Formula & System & Functional & Remark & Directionally averaged hole effective mass (harmonic mean) [m_e] \\
\hline
rhombohedral TiBaO$_3$ & [0001] axis strained by +3%, remaining dimensions unchanged & DFT-PBE & doubtful & 1.292 \\